r²SCAN predicts that triclinic MoPt₇N₁₆ (P-1) (far pair) has a shortest distance between the two Mo atoms of 4.845 Å.